Ta7P4 (space group C2/m); r2SCAN; distance to the convex hull: 33 meV/atom; E_coh: 7.12 eV/atom; DOS at E_F: 0.48 per eV per atom; γ_band: 12.3 mJ/(mol K²); mass per unit volume: 13.52 g/cm^3; formation energy with SOC: -0.826 eV/atom
Ca3Zn2Si2 (space group C2/m, #12); r2SCAN; distance to the convex hull: 71 meV/atom; E_coh: 3.08 eV/atom; DOS at E_F: 0.41 per eV per atom; γ_band: 6.72 mJ/(mol K²); mass per unit volume: 3.19 g/cm^3
PrSn2 (space group Cmmm, #65); r2SCAN (remark: 4f levels left out); distance to the convex hull: 0.0 meV/atom; DOS at E_F: 0.40 per eV per atom; γ_band: 2.82 mJ/(mol K²); mass per unit volume: 7.31 g/cm^3; formation energy with SOC: -0.684 eV/atom
(0 0 1)-oriented Ba2MoO4 surface (space group I4/mmm, #139), film thickness 13.5 Å; PBEsol+DMFT; γ_el: 17.080 mJ/(mol K²)
BaAg3Si (space group I4mm, #107); r2SCAN; distance to the convex hull: 55 meV/atom; E_coh: 3.28 eV/atom; DOS at E_F: 0.34 per eV per atom; γ_band: 4.05 mJ/(mol K²); mass per unit volume: 7.00 g/cm^3
Rh4CoNi5 (space group C2/m, #12); PBEsol+DMFT; γ_el: 104.5 mJ/(mol K²)
orthorhombic BaF2 (space group Pnma, #62); r2SCAN; lowest zone-centre optic mode frequency (negative when imaginary): 44.26 cm⁻¹; mean coefficient of linear thermal expansion at T = 300 K: 20.70 ppm/°C; overall Grueneisen parameter (T = 300 K): 1.765; heat capacity at 300 K under constant pressure: 71.94 J/(mol K); S at 298.15 K: 97.98 J/(mol K) [lab value: BaF2 (Fm-3m): Grüneisen parameter = 1.57 (high-temperature value, thermal expansion), heat capacity = 72.2 J/(mol K) (298 K), standard entropy = 23.03 cal/(mol K) (298 K)]
Na2Dy2B2TeO10 (space group P2_1/c, #14); r2SCAN; 50 K vibrational entropy: 20 J/(mol K); 100 K vibrational entropy: 80 J/(mol K); 200 K vibrational entropy: 207 J/(mol K); 298 K vibrational entropy: 314 J/(mol K); 600 K vibrational entropy: 552 J/(mol K); 1000 K vibrational entropy: 751 J/(mol K)
LaCuAl4Ge2 (space group R-3m, #166); r2SCAN; distance to the convex hull: 0.0 meV/atom; E_coh: 4.19 eV/atom; DOS at E_F: 0.18 per eV per atom; γ_band: 3.44 mJ/(mol K²); mass per unit volume: 4.78 g/cm^3
TiPtAu (space group P4/nmm, #129); PBEsol+DMFT; γ_el: 3.111 mJ/(mol K²)
Hg2TaF6 (space group Cmmm, #65); r²SCAN+rVV10; distance to the convex hull: 0.0 meV/atom; E_coh: 4.37 eV/atom; DOS at E_F: 0.05 per eV per atom; γ_band: 0.99 mJ/(mol K²); mass per unit volume: 7.83 g/cm^3; formation energy with SOC: -2.670 eV/atom
CaIrZnSi2 (space group I-4m2, #119); r2SCAN; distance to the convex hull: 90 meV/atom; E_coh: 4.61 eV/atom; DOS at E_F: 0.49 per eV per atom; γ_band: 5.70 mJ/(mol K²); mass per unit volume: 6.98 g/cm^3; formation energy with SOC: -0.600 eV/atom
Y3Ag2 (space group I4/mmm, #139); r2SCAN; distance to the convex hull: 13 meV/atom; E_coh: 3.87 eV/atom; DOS at E_F: 0.59 per eV per atom; γ_band: 6.95 mJ/(mol K²); mass per unit volume: 6.21 g/cm^3
Am4O3Br4 (space group Pmm2, #25); r²SCAN+rVV10; distance to the convex hull: 13 meV/atom; E_coh: 4.91 eV/atom; DOS at E_F: 0.63 per eV per atom; γ_band: 16.4 mJ/(mol K²); mass per unit volume: 9.06 g/cm^3; formation energy with SOC: -2.663 eV/atom
Hf2TiSe3Te3 (space group P3m1, #156), +1.5% axial strain in the [11-20] direction; PBEsol+DMFT; γ_el: 5.238 mJ/(mol K²)
YNiPt2 (space group P4/mmm, #123); r2SCAN; distance to the convex hull: 101 meV/atom; E_coh: 5.84 eV/atom; DOS at E_F: 0.70 per eV per atom; γ_band: 6.56 mJ/(mol K²); mass per unit volume: 13.71 g/cm^3; formation energy with SOC: -0.781 eV/atom